With r²SCAN+rVV10, we obtain for amorphous Ta65Al27Hf8 oxide (remark: a learned potential made the glass) a Cahill-Pohl minimum thermal conductivity at room temperature of 0.83 W/mK, a high-T Cahill-Watson-Pohl minimum thermal conductivity of 0.91 W/mK, a speed of sound (longitudinal) of 4.38 km s⁻¹ and a transverse speed of sound of 2.41 km s⁻¹.
Calculations on (SiO2)0.451(La2O3)0.22(HfO2)0.329 glass with r²SCAN+rVV10 (remark: a learned potential made the glass) yield a Cahill-Pohl minimum thermal conductivity at room temperature of 0.82 W/mK, a high-T Cahill-Watson-Pohl minimum thermal conductivity of 0.90 W/mK, a speed of sound (longitudinal) of 4.60 km s⁻¹ and a transverse speed of sound of 2.40 km s⁻¹.
With r²SCAN+rVV10, we obtain for (Ta2O5)0.848(Al2O3)0.057(ZrO2)0.095 glass (remark: a learned potential made the glass) a Cahill-Pohl minimum thermal conductivity at room temperature of 0.79 W/mK, a high-T Cahill-Watson-Pohl minimum thermal conductivity of 0.85 W/mK, a speed of sound (longitudinal) of 4.15 km s⁻¹ and a transverse speed of sound of 2.26 km s⁻¹.
Calculations on amorphous Hf74La17Si9 oxynitride with 30% N with r²SCAN+rVV10 (remark: a learned potential made the glass) yield a Cahill-Pohl minimum thermal conductivity at room temperature of 0.84 W/mK, a high-T Cahill-Watson-Pohl minimum thermal conductivity of 0.92 W/mK, a speed of sound (longitudinal) of 4.60 km s⁻¹ and a transverse speed of sound of 2.39 km s⁻¹.
Calculations on amorphous Ge25Si22Se53 with r²SCAN+rVV10 (remark: a learned potential made the glass; its conductivities tend to be high) yield a Cahill-Pohl minimum thermal conductivity at room temperature of 0.36 W/mK, a high-T Cahill-Watson-Pohl minimum thermal conductivity of 0.37 W/mK, a speed of sound (longitudinal) of 2.87 km s⁻¹ and a transverse speed of sound of 1.61 km s⁻¹.
Calculations on amorphous Si83Sr17 oxynitride with 67% N with r²SCAN+rVV10 (remark: a learned potential made the glass) yield a Cahill-Pohl minimum thermal conductivity at room temperature of 1.3 W/mK, a high-T Cahill-Watson-Pohl minimum thermal conductivity of 1.6 W/mK, a speed of sound (longitudinal) of 7.35 km s⁻¹ and a transverse speed of sound of 4.20 km s⁻¹.
With r²SCAN+rVV10, we obtain for Hf0.66Si0.21Al0.13O1.66N0.18 glass (remark: a learned potential made the glass) a Cahill-Pohl minimum thermal conductivity at room temperature of 0.97 W/mK, a high-T Cahill-Watson-Pohl minimum thermal conductivity of 1.1 W/mK, a speed of sound (longitudinal) of 5.03 km s⁻¹ and a transverse speed of sound of 2.66 km s⁻¹.
Calculations on amorphous Al72Si28 oxynitride with 40% N with r²SCAN+rVV10 (remark: a learned potential made the glass) yield a Cahill-Pohl minimum thermal conductivity at room temperature of 1.5 W/mK, a high-T Cahill-Watson-Pohl minimum thermal conductivity of 2.1 W/mK, a speed of sound (longitudinal) of 8.82 km s⁻¹ and a transverse speed of sound of 4.93 km s⁻¹.